Mn₂RuGa₃ (P4/mmm, tetragonal) | r2SCAN | volume of the conventional unit cell: 85.06 Å³ | number of atoms in the cell: 6
AuAgCu₂ (I4/mmm, tetragonal) | PBEsol | volume of the unit cell (8 atoms): 112.9 Å³
NaIr2 (Fd-3m) | optB88-vdW | cell volume: 414.8 Å³ | number of formula units Z: 8
rhombohedral Bi₂Se₃ (R-3m, rhombohedral) | MACE-MPA-0+D3(BJ) (machine-learned potential) | conventional cell volume (hexagonal axes, Z = 3): 424.3 Å³
Li₃MnPS (I2₁2₁2₁, orthorhombic) | r2SCAN | unit cell volume: 389.5 Å³ | number of atoms in the cell: 24 | volume per atom: 16.23 Å³
ScTi₂Ga₄ (I4/mmm, tetragonal) | r2SCAN | unit-cell volume (14 atoms): 235.5 Å³
PbTiO3 (Pm-3m) | LDA | cell volume V (Z = 1): 58.51 Å³
Cu(AsF₆)F (Imma, orthorhombic) | PBE | conventional cell volume: 574.2 Å³ | number of atoms in the cell: 36
V4Ir6AlIn (I4/mmm) | mBEEF | volume of the conventional unit cell: 331.5 Å³ | number of formula units Z: 2
SrNbIr₂Al (I-4m2, tetragonal) | r2SCAN | conventional cell volume (10 atoms): 200.6 Å³
cryolite-type K₃YF₆ (P2₁/c, monoclinic) | revTPSS | volume of the conventional unit cell: 385.2 Å³ | number of atoms in the cell: 20
Ta₂Mo₄CN₅ (P3m1, trigonal) | MACE-MPA-0 (machine-learned potential) | volume of the unit cell (Z = 1): 125.4 Å³
Hf₄SnC₃ (P6₃/mmc, hexagonal) | r2SCAN | cell volume V: 238.4 Å³ | number of formula units Z: 2 | volume per atom: 14.90 Å³
ordered In₀.₅Al₀.₅P₀.₅Sb₀.₅ (P222₁, orthorhombic) | PBE0-1/3 | volume of the conventional unit cell: 214.7 Å³ | number of atoms in the cell: 8
Ruddlesden–Popper Sr3V2O7 (I4/mmm) | CHGNet 0.3.0 (machine-learned potential) | cell volume V (24 atoms): 312.3 Å³
Na₂ScBr₄F (I4/m, tetragonal) | r2SCAN+rVV10 | unit-cell volume (Z = 4): 891.8 Å³ | volume per atom: 27.87 Å³
Pt3Tl (Pm-3m) | r2SCAN+SOC | cell volume (4 atoms): 66.90 Å³
GeHf3O8 (Cmmm) | PET-OMat-S (machine-learned potential) | conventional cell volume (Z = 2): 287.0 Å³
KNaZn2P2 (Pmma) | rev-vdW-DF2 | unit cell volume (12 atoms): 267.7 Å³ | volume per atom: 22.31 Å³
Ti2AlN (P63/mmc) | r2SCAN | volume of the unit cell: 104.5 Å³ | number of formula units Z: 2
Hf3ZrIn2C2 (P-3m1) | PBEsol | volume of the conventional unit cell: 278.0 Å³ | number of formula units Z: 2
HfMoS₃Te (P3m1, trigonal) | BEEF-vdW | unit cell volume (Z = 1): 136.8 Å³ | volume per atom: 22.80 Å³
Ag₂Al (Pnma, orthorhombic) | EAM (force field) | cell volume (12 atoms): 201.4 Å³ | volume per atom: 16.78 Å³
GaIn₃As₄ (R3m, rhombohedral) | MACE-MPA-0 (machine-learned potential) | unit cell volume (hexagonal axes): 679.6 Å³ | number of formula units Z: 3 | volume per atom: 28.32 Å³
Eu2PdCuP2 (P-6m2) | r2SCAN | conventional cell volume (Z = 1): 120.6 Å³ | volume per atom: 20.10 Å³
MnP-type PtGe (Pnma) | r2SCAN-L | volume of the conventional unit cell: 134.4 Å³ | number of formula units Z: 4
AlBN₂ (P2₁/m, monoclinic) | rev-vdW-DF2 | volume of the conventional unit cell (8 atoms): 89.26 Å³
W₄Ta₃ReSn₄ (Amm2, orthorhombic) | r2SCAN+rVV10 | volume of the unit cell: 461.1 Å³ | number of formula units Z: 2 | volume per atom: 19.21 Å³
RhZr₇Ge₈O₃₂ (P1, triclinic) | r2SCAN | conventional cell volume: 501.6 Å³ | number of formula units Z: 1
Pb2Hg2SeTe3 (Pmm2) | PET-MAD-S 1.6 (machine-learned potential) | unit cell volume: 243.9 Å³ | number of atoms in the cell: 8
V₂Sn (I4/mmm, tetragonal) | PBEsol | unit cell volume (Z = 2): 92.25 Å³ | volume per atom: 15.38 Å³
ordered Sn₀.₅Si₀.₅O₂ (Imm2, orthorhombic) | rigid-ion Morse (force field) | cell volume: 559.2 Å³ | number of atoms in the cell: 24